NaIBr2 in R-3m was studied in r2SCANh, where its net magnetization equals 0.00 Bohr magnetons per atom.

NaMg3SiAs in P4/nmm was studied in HSE06, where its net magnetization equals 0.00 Bohr magnetons per atom.

Within r2SCAN, LiAlSnSe4 in I-4 is found to have a net magnetization of 0.00 Bohr magnetons per atom.

Within r2SCAN+rVV10, Gd3SiSe2 in Immm is found to have a net magnetization of 0.00 Bohr magnetons per atom.

Within r2SCAN+U, Lu5Cr3O12 in Pmc21 is found to have a net magnetization of 0.00 Bohr magnetons per atom.

Within r2SCAN+U, BaNiOF2 in P4/mmm is found to have a net magnetization of 0.00 Bohr magnetons per atom.

Cd2SbI in P-4m2 was studied in r2SCAN+rVV10, where its net magnetization equals 0.00 Bohr magnetons per atom.

Within PBEsol, YRu2RhB in P4/mmm is found to have a net magnetization of 0.00 Bohr magnetons per atom.

Within r2SCAN, NaAgH2S2 in P3m1 is found to have a net magnetization of 0.00 Bohr magnetons per atom.

Within r2SCAN, ZnICl in Cmc21 is found to have a net magnetization of 0.00 Bohr magnetons per atom.

Hf(CN2)2 in C2/m was studied in r2SCAN, where its net magnetization equals 0.00 Bohr magnetons per atom.

Within r2SCAN, Sc2Sn7 in Immm is found to have a net magnetization of 0.00 Bohr magnetons per atom.

AsO2F in C2/m was studied in r2SCAN, where its net magnetization equals 0.00 Bohr magnetons per atom.

CaSnO2(OH)2 in P2_1/c was studied in r2SCAN+rVV10, where its net magnetization equals 0.00 Bohr magnetons per atom.

Ba2SeIBr in P2_1/m was studied in PBE, where its net magnetization equals 0.00 Bohr magnetons per atom.

Within r2SCAN, KAg2P4 in I4/mmm is found to have a net magnetization of 0.00 Bohr magnetons per atom.

Within PBE, Cs2PtS2 in Immm is found to have a net magnetization of 0.00 Bohr magnetons per atom.

Within r2SCAN, LaAlN2 in P4/nmm is found to have a net magnetization of 0.00 Bohr magnetons per atom.

Within PBE, LaFe2O3N in P6_322 is found to have a net magnetization of 0.00 Bohr magnetons per atom.

BaLaCuSe3 in Cmcm was studied in r2SCAN, where its net magnetization equals 0.00 Bohr magnetons per atom.

SrHgSiS4 in I-4 was studied in r2SCAN, where its net magnetization equals 0.00 Bohr magnetons per atom.

TlPbBi in P-6m2 was studied in r2SCAN, where its net magnetization equals 0.00 Bohr magnetons per atom.

Within PBEsol, TiMnH4 in I4_1/amd is found to have a net magnetization of 0.00 Bohr magnetons per atom.

LuAuO2 in P6_3/mmc was studied in HSE06, where its net magnetization equals 0.00 Bohr magnetons per atom.